{"formula": "Bi4Ge3O12", "sg": "I4/mmm", "xc": "rev-vdW-DF2", "cell volume V (Z = 2) [Å³]": 461.4}